First-principles data

LaMgMnGe2 (I-4m2) was studied in r²SCAN with spin–orbit coupling, where its hardness parameter κ equals 0.83, its upper bound on (BH)_max equals 32 kJ/m³ and its magnetic polarization J (spin only) equals 0.40 T.